crystal	space group	method	remark	result
InS	Pnnm, no. 58	r2SCAN meta-GGA	-	phonon cutoff frequency 338 cm-1; mean phonon frequency 177 cm-1; Debye temperature θD from the average phonon frequency 340 K; largest phonon band gap 25 cm-1; zero-point energy (ZPE) 32.9 meV/atom; specific heat at constant volume at 298 K 0.315 J g⁻¹ K⁻¹
Ca5Sn2P6	Pbam, no. 55	r2SCAN meta-GGA	-	phonon cutoff frequency 355 cm-1; maximum ωLO(Γ) 355 cm-1; mean phonon frequency 190 cm-1; Debye temperature θD from the average phonon frequency 365 K; largest phonon band gap 10 cm-1; zero-point energy (ZPE) 35.4 meV/atom
Mn3SnO8	P63mc	r2SCAN+U	-	phonon cutoff frequency 780 cm-1; mean phonon frequency 430 cm-1; Debye temperature θD from the average phonon frequency 825 K; largest phonon band gap 25 cm-1; zero-point energy (ZPE) 79.9 meV/atom; specific heat at constant volume at 298 K 0.506 J g⁻¹ K⁻¹
MgIn4SnSe8	R3m, no. 160	r2SCAN+rVV10	-	phonon cutoff frequency 269 cm-1; mean phonon frequency 127 cm-1; Debye temperature θD from the average phonon frequency 244 K; largest phonon band gap 29 cm-1; zero-point energy (ZPE) 23.7 meV/atom; specific heat at constant volume at 298 K 0.272 J g⁻¹ K⁻¹
GaSiO3	P-31m, no. 162	r2SCAN meta-GGA	-	phonon cutoff frequency 943 cm-1; maximum ωLO(Γ) 942 cm-1; mean phonon frequency 489 cm-1; Debye temperature θD from the average phonon frequency 939 K; largest phonon band gap 0 cm-1; zero-point energy (ZPE) 91.0 meV/atom
LuN	Fm-3m	r2SCAN meta-GGA	may be too low, without LO-TO splitting	phonon cutoff frequency 623 cm-1
Cu3SbS4	Pmn21	r2SCAN meta-GGA	may be too low, without LO-TO splitting	phonon cutoff frequency 337 cm-1
Co2O3	Pbca, no. 61	r2SCAN+U	-	phonon cutoff frequency 749 cm-1; maximum ωLO(Γ) 749 cm-1; mean phonon frequency 488 cm-1; Debye temperature θD from the average phonon frequency 936 K; largest phonon band gap 31 cm-1; zero-point energy (ZPE) 90.8 meV/atom
Ca2HfRuO6	P2_1/c, no. 14	r2SCAN meta-GGA	has imaginary modes; may be too low, without LO-TO splitting	phonon cutoff frequency 784 cm-1
InCrCl6	C2, no. 5	r2SCAN+U+rVV10	-	phonon cutoff frequency 367 cm-1; maximum ωLO(Γ) 360 cm-1; mean phonon frequency 193 cm-1; Debye temperature θD from the average phonon frequency 370 K; largest phonon band gap 26 cm-1; zero-point energy (ZPE) 35.8 meV/atom
CsO3	P21/c	r2SCAN meta-GGA	-	phonon cutoff frequency 1083 cm-1; mean phonon frequency 285 cm-1; Debye temperature θD from the average phonon frequency 547 K; largest phonon band gap 436 cm-1; zero-point energy (ZPE) 53.0 meV/atom; specific heat at constant volume at 298 K 0.447 J g⁻¹ K⁻¹
α-MnF4	-	r2SCAN+U	-	phonon cutoff frequency 783 cm-1; maximum ωLO(Γ) 783 cm-1; mean phonon frequency 347 cm-1; Debye temperature θD from the average phonon frequency 665 K; largest phonon band gap 104 cm-1; zero-point energy (ZPE) 64.5 meV/atom
Cs3(B12H12)I	R-3m, no. 166	r2SCAN meta-GGA	-	phonon cutoff frequency 2581 cm-1; mean phonon frequency 898 cm-1; Debye temperature θD from the average phonon frequency 1722 K; largest phonon band gap 1428 cm-1; zero-point energy (ZPE) 167.0 meV/atom; specific heat at constant volume at 298 K 0.448 J g⁻¹ K⁻¹
KMgSb	P4/nmm, no. 129	r2SCAN+rVV10	-	phonon cutoff frequency 281 cm-1; maximum ωLO(Γ) 274 cm-1; mean phonon frequency 139 cm-1; Debye temperature θD from the average phonon frequency 266 K; largest phonon band gap 38 cm-1; zero-point energy (ZPE) 25.8 meV/atom
InAlS3	Cmc2_1, no. 36	r2SCAN+rVV10	-	phonon cutoff frequency 426 cm-1; maximum ωLO(Γ) 426 cm-1; mean phonon frequency 230 cm-1; Debye temperature θD from the average phonon frequency 441 K; largest phonon band gap 0 cm-1; zero-point energy (ZPE) 42.8 meV/atom
K4HgP2	R-3m, no. 166	r2SCAN+rVV10	-	phonon cutoff frequency 365 cm-1; maximum ωLO(Γ) 365 cm-1; mean phonon frequency 125 cm-1; Debye temperature θD from the average phonon frequency 240 K; largest phonon band gap 124 cm-1; zero-point energy (ZPE) 23.3 meV/atom
orthorhombic K3SbS4	-	r2SCAN+rVV10	-	phonon cutoff frequency 388 cm-1; maximum ωLO(Γ) 388 cm-1; mean phonon frequency 166 cm-1; Debye temperature θD from the average phonon frequency 318 K; largest phonon band gap 125 cm-1; zero-point energy (ZPE) 30.8 meV/atom
AsTeS2	P1, no. 1	r2SCAN+rVV10	-	phonon cutoff frequency 378 cm-1; maximum ωLO(Γ) 376 cm-1
Ac2BiIrO8	P-1, no. 2	r2SCAN meta-GGA	-	phonon cutoff frequency 683 cm-1; mean phonon frequency 314 cm-1; Debye temperature θD from the average phonon frequency 602 K; largest phonon band gap 27 cm-1; zero-point energy (ZPE) 58.4 meV/atom; specific heat at constant volume at 298 K 0.244 J g⁻¹ K⁻¹
Na3NpO4(OH)2·2H2O	P2_1/c, no. 14	r2SCAN meta-GGA	-	phonon cutoff frequency 3493 cm-1; maximum ωLO(Γ) 3493 cm-1; mean phonon frequency 764 cm-1; Debye temperature θD from the average phonon frequency 1466 K; largest phonon band gap 1266 cm-1; zero-point energy (ZPE) 142.2 meV/atom
KN5	Pnma, no. 62	r2SCAN meta-GGA	-	phonon cutoff frequency 1259 cm-1; mean phonon frequency 585 cm-1; Debye temperature θD from the average phonon frequency 1122 K; largest phonon band gap 585 cm-1; zero-point energy (ZPE) 108.7 meV/atom; specific heat at constant volume at 298 K 0.790 J g⁻¹ K⁻¹
samsonite (Ag4MnSb2S6)	-	r2SCAN meta-GGA	-	phonon cutoff frequency 344 cm-1; mean phonon frequency 155 cm-1; Debye temperature θD from the average phonon frequency 297 K; largest phonon band gap 14 cm-1; zero-point energy (ZPE) 28.8 meV/atom; specific heat at constant volume at 298 K 0.330 J g⁻¹ K⁻¹
Al5P3S3	Pmm2, no. 25	r2SCAN meta-GGA	-	phonon cutoff frequency 555 cm-1; maximum ωLO(Γ) 555 cm-1; mean phonon frequency 297 cm-1; Debye temperature θD from the average phonon frequency 571 K; largest phonon band gap 0 cm-1; zero-point energy (ZPE) 55.3 meV/atom
Sn2H3CPO3Cl2	P-1	r2SCAN+rVV10	-	phonon cutoff frequency 3135 cm-1; mean phonon frequency 666 cm-1; Debye temperature θD from the average phonon frequency 1278 K; largest phonon band gap 1590 cm-1; zero-point energy (ZPE) 123.9 meV/atom; specific heat at constant volume at 298 K 0.478 J g⁻¹ K⁻¹
Mg2NiO3	C2/m, no. 12	r2SCAN+U	-	phonon cutoff frequency 673 cm-1; maximum ωLO(Γ) 666 cm-1; mean phonon frequency 377 cm-1; Debye temperature θD from the average phonon frequency 723 K; largest phonon band gap 0 cm-1; zero-point energy (ZPE) 70.1 meV/atom
CsAlH4	Pnma	r2SCAN meta-GGA	-	phonon cutoff frequency 1807 cm-1; maximum ωLO(Γ) 1807 cm-1; mean phonon frequency 679 cm-1; Debye temperature θD from the average phonon frequency 1302 K; largest phonon band gap 833 cm-1; zero-point energy (ZPE) 126.2 meV/atom
Y2Mo3O12	Pba2, no. 32	r2SCAN meta-GGA	-	phonon cutoff frequency 1005 cm-1; maximum ωLO(Γ) 1005 cm-1; mean phonon frequency 377 cm-1; Debye temperature θD from the average phonon frequency 723 K; largest phonon band gap 332 cm-1; zero-point energy (ZPE) 70.1 meV/atom
Ca(HF2)2	Fddd, no. 70	r2SCAN meta-GGA	-	phonon cutoff frequency 2003 cm-1; maximum ωLO(Γ) 2003 cm-1; mean phonon frequency 554 cm-1; Debye temperature θD from the average phonon frequency 1063 K; largest phonon band gap 455 cm-1; zero-point energy (ZPE) 103.0 meV/atom
C6H12MnN8O4	P-1, no. 2	r2SCAN+rVV10	-	phonon cutoff frequency 3329 cm-1; maximum ωLO(Γ) 3329 cm-1; mean phonon frequency 1036 cm-1; Debye temperature θD from the average phonon frequency 1987 K; largest phonon band gap 807 cm-1; zero-point energy (ZPE) 192.7 meV/atom
ZnIn2Se2S2	P1, no. 1	r2SCAN+rVV10	-	phonon cutoff frequency 339 cm-1; maximum ωLO(Γ) 339 cm-1; mean phonon frequency 171 cm-1; Debye temperature θD from the average phonon frequency 328 K; largest phonon band gap 34 cm-1; zero-point energy (ZPE) 31.8 meV/atom
kieserite-type ZnSeO4·H2O	-	r2SCAN meta-GGA	-	phonon cutoff frequency 3360 cm-1; maximum ωLO(Γ) 3359 cm-1; mean phonon frequency 682 cm-1; Debye temperature θD from the average phonon frequency 1308 K; largest phonon band gap 1646 cm-1; zero-point energy (ZPE) 126.8 meV/atom
POF	P21	r2SCAN+rVV10	-	phonon cutoff frequency 1000 cm-1; maximum ωLO(Γ) 998 cm-1; mean phonon frequency 411 cm-1; Debye temperature θD from the average phonon frequency 788 K; largest phonon band gap 89 cm-1; zero-point energy (ZPE) 76.4 meV/atom